DFT results

- Ir2YbBaN2 (#115): r2SCAN meta-GGA magnetisation 0.048 T, spin polarisation at Fermi level -65 %
- Au2Pd8Rh (#12): r2SCAN meta-GGA magnetisation 0.29 T, spin polarisation at Fermi level -69 %
- MnSrRbBr5 (#15): r2SCAN+U+rVV10 magnetisation 0.20 T
- RhCoLa3 (#11): r2SCAN meta-GGA magnetisation 0.11 T, spin polarisation at Fermi level 3 %